Compound & Symmetry & System & Method & Remark & Result & experiment \\
\hline
PdIn2 & Fm-3m & - & r²SCAN & - & G 27 GPa; Young modulus 73 GPa & - \\
InAsO3 & R3m & - & TM & - & calculated lowest direct band-gap energy E_dir 3.445 eV & - \\
SrCu2Zn & R3m & - & r²SCAN & - & lightness (L*) 84; redness (a*) 4; CIELAB b* 10; C* (CIELAB color) 10 & - \\
BaPb2(BO3)2 & P-3 & - & r2SCAN+rVV10 & - & shortest B–O distance 1.38 Å; shortest Pb–O distance 2.19 Å; shortest Ba–O distance 2.69 Å & - \\
ZrCdCu & P-6m2 & - & PBEsol & - & bulk modulus K 113 GPa & - \\
zircon-type holmium arsenate & - & As vacancy, in the growth that favours it most & r2SCAN with HSE06 band edges & - & defect formation enthalpy with the Fermi energy at midgap 6.37 eV & - \\
CaRhPtAl5 & Imm2 & - & r²SCAN & - & bare conduction-electron plasma energy Ep 4.79 eV; minimum Drude plasma frequency over polarization directions 4.12 eV; energy of the lowest-lying plasmon 15.80 eV; quasi-static Q_LSPR (−ε1/ε2) at 633 nm 0.37; αs (opaque sample) 36 %; fraction of daylight transmitted by a 10-nm-thick film 30 % & - \\
α-Ti3AlC2 (0001)/orthorhombic Sr2PdO3 (001) interface & - & - & r2SCAN+rVV10 & - & shortest interatomic distance across the interface 2.02 Å; dipole potential step across the interface 2.02 eV & - \\
CsCl-type YAg (111)/trigonal ZrS2 (0001) & - & - & r2SCAN+rVV10 with HSE06 band edges & this method failed a lab check: a barrier's change between two metals on one substrate & electron injection barrier 0.26 eV; hole injection barrier 1.42 eV & - \\
Sc2AgIn5 & Pbam & - & r²SCAN & - & Sc 3d electron count per atom (filled states) 2.0; centroid of the occupied Sc 3d PDOS (EF = 0) -1.59 eV; Ag 4d electron count per atom (filled states) 9.8; centroid of the occupied Ag 4d PDOS (EF = 0) -5.16 eV; In 5s electron count per atom (filled states) 1.1; centroid of the occupied In 5s PDOS (EF = 0) -5.71 eV & - \\
SrPtNiGa2 & P4/nmm & neutral Sr self-interstitial, 30-atom cell & PBEsol & - & density of states within about 0.4 eV of the Fermi energy 0.529 states/eV per atom & - \\
Ca2RuRhGe2 & P-4m2 & - & r²SCAN & - & bare conduction-electron plasma energy Ep 2.69 eV; minimum Drude plasma frequency over polarization directions 1.85 eV; energy of the lowest-lying plasmon 14.25 eV; αs (opaque sample) 52 %; fraction of daylight transmitted by a 10-nm-thick film 30 %; spectral width of the hyperbolic regime 0.00 eV & - \\
HfV(PO4)3 & R3c & - & r²SCAN & - & E_hull 51 meV per atom; cohesive energy (E_coh) 5.90 eV per atom; volumetric mass density 3.62 g/cm³; formation enthalpy with spin-orbit coupling -2.648 eV per atom & - \\
YTiNi2 & P4/mmm & - & r²SCAN & - & V/N 16.0 Å3/atom & - \\
Na2PtC6N6 & P-31m & - & HSE06+BSE & - & energy of the first bright exciton 5.435 eV; n at 589 nm including e–h interaction 1.700 & Na2PtC6N6 (phase not stated): refractive index = 1.549 (single crystal, least principal value) \\
Hf6IrTe2 & P-62m & - & r²SCAN & - & G 64.1 GPa; Young modulus 166 GPa; Poisson's ratio σ 0.30; volumetric mass density 13.3 g/cm³; bulk modulus B 136 GPa; universal anisotropy index A^U 0.15 & - \\
glassy Al0.73Hf0.27O1.25N0.26 & - & - & r2SCAN+rVV10 & a learned potential made the glass & specific mass 5.29 g/cm³ & - \\
ZrTi2Ni & Cmcm & - & r2SCAN with the coupling to phonons & - & γ (r2SCAN, with SOC correction if any) 7.16 mJ/(mol K²) & - \\
RbLiTe & P4/nmm & - & HSE06 & - & a 4.946 Å; lattice parameter c 7.956 Å & - \\
NaMnScTe3 & Cmcm & - & r2SCAN+rVV10 & - & separation of the two highest valence bands in the VBM spin channel 0.00 eV & - \\
Ca2CoSn8 & P4/mmm & - & r²SCAN & - & average atomic basin volume of calcium from Bader analysis 14.1 Å³; average atomic basin volume of cobalt from Bader analysis 15.2 Å³; average atomic basin volume of tin from Bader analysis 28.3 Å³ & - \\
Eu2YbCoC4 & C2/m & - & r²SCAN & - & Yb 4f electron count per atom (filled states) 13.6; centroid of the occupied Yb 4f PDOS (EF = 0) -0.62 eV; Co 3d electron count per atom (filled states) 7.8; centroid of the occupied Co 3d PDOS (EF = 0) -1.98 eV; C 2p electron count per atom (filled states) 3.1; centroid of the occupied C 2p PDOS (EF = 0) -4.78 eV & - \\
TiTaNbRh & P4mm & - & r²SCAN & - & N(EF) 0.60 per eV per atom & - \\
glassy (HfO2)0.735(Nb2O5)0.205(SiO2)0.06 & - & - & r2SCAN+rVV10 & a learned potential made the glass & Cahill-Pohl minimum thermal conductivity at 300 K 0.86 W/m-K; Cahill–Pohl κ_min(T → ∞) 0.94 W/m-K; longitudinal speed of sound 4.52 km/s; vT 2.42 km/s & - \\